Calculations on orthorhombic Ti5Si (titanium silicide) in Cmmm, #65 with SOGGA11 yield a unit-cell volume (Z = 2) of 205.1 Å³ and a volume per atom of 17.09 Å³.
With r²SCAN, we obtain for tetragonal Ti-W compound TiW7 in P4/mmm, #123 a unit-cell volume (Z = 1) of 126.6 Å³ and a volume per atom of 15.83 Å³.
Calculations on rhombohedral BIn4PSb4 in R3m, #160 with PET-OMAD-S (machine-learned potential) yield a unit-cell volume (hexagonal axes) of 873.3 Å³, a number of formula units Z of 3 and a volume per atom of 29.11 Å³.
Calculations on monoclinic As5B4Ga in Cm, #8 with r²SCAN yield a unit-cell volume (20 atoms) of 305.1 Å³ and a volume per atom of 15.25 Å³.
With r²SCAN, we obtain for tetragonal Ca-Ni-Rh-Sn compound Ca2Ni3RhSn4 in P-4m2, #115 a unit-cell volume of 199.8 Å³ and a number of atoms in the cell of 10.
Calculations on alpha-HfIN with rev-vdW-DF2 yield a unit-cell volume (6 atoms) of 143.2 Å³.
With r²SCAN, we obtain for MoN in P-6m2 a unit-cell volume (20 atoms) of 201.0 Å³.
With Stillinger-Weber (force field), we obtain for wurtzite SZn in P63mc, #186 a unit-cell volume of 79.01 Å³, a number of formula units Z of 2 and a volume per atom of 19.75 Å³.
Calculations on AuSnBi in F-43m with PET-OMAD-S (machine-learned potential) yield a unit-cell volume (12 atoms) of 321.1 Å³ and a volume per atom of 26.76 Å³.
With GGA-PBEsol, we obtain for Ru2PtNiAl4 in P4mm a unit-cell volume of 104.8 Å³, a number of atoms in the cell of 8 and a volume per atom of 13.10 Å³.
With r²SCAN, we obtain for tetragonal Ce3Li2O4P2 in I4/mmm, #139 a unit-cell volume of 338.8 Å³ and a number of formula units Z of 2.
With optB88-vdW, we obtain for monoclinic HfTaMoC3 (hafnium tantalum molybdenum carbide) in C2/c, #15 a unit-cell volume of 272.9 Å³ and a number of formula units Z of 4.
With r²SCAN, we obtain for orthorhombic Cu2RhTiO6 (copper rhodium titanium oxide) in Pnnm, #58 a unit-cell volume of 421.6 Å³ and a number of atoms in the cell of 40.
Calculations on hexagonal NbMoC2 (niobium molybdenum carbide) in P-62m, #189 with r²SCAN+D3(BJ)-ATM yield a unit-cell volume (12 atoms) of 130.4 Å³.
With GGA-PBEsol, we obtain for tetragonal Zr-Ga-Zn compound ZrGaZn2 in I4/mmm, #139 a unit-cell volume of 131.9 Å³ and a number of atoms in the cell of 8.
With GGA-PBEsol, we obtain for orthorhombic CNNbRu in Amm2, #38 a unit-cell volume of 165.2 Å³ and a number of formula units Z of 4.